Simulation summary

PtTeS on Mo0.75W0.25Se2 / r2SCAN+rVV10 with HSE06 band edges (remark: this method failed a lab check: barrier for holes) / valence band lineup (Mo0.75W0.25Se2 measured from PtTeS): 0.812 eV
monolayer ZrNBr stacked on monolayer phosphorene / r2SCAN+rVV10 with HSE06 band edges (remark: this method failed a lab check: barrier for holes) / valence band lineup (phosphorene measured from ZrNBr): 1.61 eV
monolayer PbBi2Te4 stacked on monolayer BiClTe / r2SCAN+rVV10 with HSE06 band edges (remark: this method failed a lab check: barrier for holes) / valence band lineup (BiClTe measured from PbBi2Te4): -0.390 eV